{"formula": "Mg₄NiO₅ (magnesium nickel oxide)", "sg": "C2/m, no. 12", "case": "(31-2) surface plane, terminated by Mg₄NiO₅ over Mg₄NiO₅, from the bulk band edges", "xc": "HSE", "valence band maximum below the vacuum level [eV]": 5.55}
{"formula": "AgAlTeS", "sg": "Cc", "case": "(11-1) surface, ending in Ag over S, from the bulk band edges", "xc": "HSE", "valence band maximum below the vacuum level [eV]": 5.97}
{"formula": "BeCdSn₂P₄ (beryllium cadmium tin phosphide)", "sg": "I-4, no. 82", "case": "(001) surface plane, terminated by a half layer of P over BeSn, from the bulk band edges", "xc": "r²SCAN", "valence band maximum below the vacuum level [eV]": 5.46}
{"formula": "Ag2CdSnTe4", "sg": "I-42m", "case": "(110) surface, ending in CdSnTe2 over Ag2Te2, from the bulk band edges", "xc": "HSE", "valence band maximum below the vacuum level [eV]": 5.25}
{"formula": "AgHgVO₄ (silver mercury vanadium oxide)", "sg": "C2, no. 5", "case": "(10-1) surface plane, terminated by O over O, from the bulk band edges", "xc": "r²SCAN", "valence band maximum below the vacuum level [eV]": 6.71}
{"formula": "chalcopyrite SnMgSb₂", "case": "(001) surface plane, terminated by a half layer of Sb over MgSn, from the bulk band edges", "xc": "r2SCAN+rVV10", "valence band maximum below the vacuum level [eV]": 4.95}
{"formula": "K2Cu3(SeO3)4", "sg": "P-1", "case": "(010) surface, ending in K over O, from the bulk band edges", "xc": "r²SCAN", "valence band maximum below the vacuum level [eV]": 5.03}
{"formula": "BeB₁₂N₂", "sg": "R-3m, no. 166", "case": "(10-14) surface plane", "xc": "r²SCAN", "valence band maximum below the vacuum level [eV]": 5.51}
{"formula": "Ag₂PdS₂O₈", "sg": "P-1, no. 2", "case": "(010) surface plane, terminated by O over AgSO, from the bulk band edges", "xc": "HSE", "valence band maximum below the vacuum level [eV]": 8.24}
{"formula": "BiSbTe₃", "sg": "Pmn2₁, no. 31", "case": "nanosheet, 1L", "xc": "HSE06+D3", "valence band maximum below the vacuum level [eV]": 5.30}
{"formula": "ZrSnSe4", "sg": "Cmc21", "case": "sheet, 2 layers", "xc": "MS-PBEl", "valence band maximum below the vacuum level [eV]": 4.85}
{"formula": "ordered Mg₀.₂Cd₀.₄Hg₀.₄Te", "sg": "R3m, no. 160", "case": "(11-20) surface plane, 6.9 Å thick", "xc": "GGA-PBEsol", "valence band maximum below the vacuum level [eV]": 5.16}
{"formula": "In₂AgSbTe₂", "sg": "I-4m2, no. 119", "case": "(001) surface plane, terminated by a half layer of Ag over Te, from the bulk band edges", "xc": "r2SCAN+rVV10", "valence band maximum below the vacuum level [eV]": 4.89}
{"formula": "Al₂BiSb (aluminum bismuth antimonide)", "sg": "I-42d, no. 122", "case": "(101) surface plane, terminated by a half layer of Al over Bi, from the bulk band edges", "xc": "HSE", "valence band maximum below the vacuum level [eV]": 4.96}
{"formula": "NbVO₄ (niobium vanadium oxide)", "sg": "C2/m, no. 12", "case": "(010) surface plane, terminated by NbVO₄ over NbVO₄, from the bulk band edges", "xc": "r2SCAN+U", "valence band maximum below the vacuum level [eV]": 5.11}
{"formula": "ScSbTe₃", "sg": "Pnma, no. 62", "case": "(102) surface plane, terminated by Te over SbTe (out of SbTe₃), Te, Sb, Te, Sc, Sc, Te, Sb, 3 Te (out of SbTe₃) and Sc, from the bulk band edges", "xc": "HSE", "valence band maximum below the vacuum level [eV]": 4.86}
{"formula": "orthorhombic lead(II) bromide", "case": "(001) surface plane, terminated by Br over Pb, from the bulk band edges", "xc": "r2SCAN+rVV10", "valence band maximum below the vacuum level [eV]": 6.66}
{"formula": "ordered Ba₀.₅Sr₀.₅ZnOSe", "sg": "P3m1, no. 156", "case": "(10-10) surface plane, terminated by a half layer of Zn₂O₂ over SrSe, from the bulk band edges", "xc": "r²SCAN", "valence band maximum below the vacuum level [eV]": 4.97}
{"formula": "ordered Mg₀.₂₅Zn₀.₇₅O", "sg": "Cm, no. 8", "case": "(11-1) surface plane, terminated by MgZnO₂ over Zn₂O₂, from the bulk band edges", "xc": "r²SCAN", "valence band maximum below the vacuum level [eV]": 5.57}
{"formula": "ordered Ga₀.₅Al₀.₅Bi", "sg": "I-42d, no. 122", "case": "(110) surface plane", "xc": "r2SCAN+rVV10", "valence band maximum below the vacuum level [eV]": 4.33}
{"formula": "Ba₂AgP₂O₈", "sg": "C2/m, no. 12", "case": "(100) surface plane, terminated by a half layer of Ag over O, from the bulk band edges", "xc": "r²SCAN", "valence band maximum below the vacuum level [eV]": 5.98}
{"formula": "C₂₈H₂₄CoN₄O₁₀", "sg": "P-1, no. 2", "case": "(101) surface plane, terminated by HO (out of CH₂O) over C (out of C₂ON), N (out of H₂ON), H (out of H₃O), C and CH₂, from the bulk band edges", "xc": "HSE", "valence band maximum below the vacuum level [eV]": 5.98}
{"formula": "La₂TiVN₅ (lanthanum titanium vanadium nitride)", "sg": "Cmc2₁, no. 36", "case": "(100) surface plane, terminated by La₂TiVN₅ over La₂TiVN₅, from the bulk band edges", "xc": "HSE", "valence band maximum below the vacuum level [eV]": 3.69}
{"formula": "Sr₂Zn₃O₅ (strontium zinc oxide)", "sg": "Immm, no. 71", "case": "(010) surface plane", "xc": "r²SCAN", "valence band maximum below the vacuum level [eV]": 4.41}
{"formula": "PbAs₂Te₄", "sg": "C2/m, no. 12", "case": "(001) surface plane", "xc": "r2SCAN+rVV10", "valence band maximum below the vacuum level [eV]": 4.75}
{"formula": "ordered Ga₀.₈Al₀.₂As", "sg": "Cm, no. 8", "case": "(010) surface plane, 4.0 Å thick", "xc": "GGA-PBEsol", "valence band maximum below the vacuum level [eV]": 5.34}
{"formula": "ZrSnS4", "sg": "Pmc21", "case": "sheet, 1 layer", "xc": "HISS", "valence band maximum below the vacuum level [eV]": 7.72}
{"formula": "Sr₃Ga₄O₉ (strontium gallium oxide)", "sg": "P-1, no. 2", "case": "(010) surface plane, terminated by Sr over O, from the bulk band edges", "xc": "r²SCAN", "valence band maximum below the vacuum level [eV]": 4.97}
{"formula": "ScZrMoO6", "sg": "P42nm", "case": "(100) surface, ending in O over 2 O, from the bulk band edges", "xc": "r2SCAN+U", "valence band maximum below the vacuum level [eV]": 6.71}
{"formula": "lithium metatitanate (Li₂TiO₃)", "sg": "C2/c, no. 15", "case": "(010) surface plane, 8.6 Å thick", "xc": "r²SCAN", "valence band maximum below the vacuum level [eV]": 6.68}
{"formula": "RaSr₂S₃ (radium strontium sulfide)", "sg": "P-3m1, no. 164", "case": "(11-20) surface plane, 8.7 Å thick", "xc": "r²SCAN", "valence band maximum below the vacuum level [eV]": 4.17}
{"formula": "tri-α-PbO2-type zinc tantalate", "case": "(131) surface plane", "xc": "r²SCAN", "valence band maximum below the vacuum level [eV]": 7.32}